DFT results

At the r2SCAN level, CsInTe2 (#15) shows a density of 4.59 g cm⁻³, a signed distance to the hull of all other phases (positive above) of 32 meV per atom and a cohesive energy of the solid of 2.81 eV per atom.

According to HSE06, CsGaF4 (I41/amd) has a net magnetic moment μ of 0.00 μ_B/atom.